[r2SCAN+rVV10] tetragonal BiAl₂Se₄ [P4/nnc, no. 126]: energy of formation = -0.85 eV per atom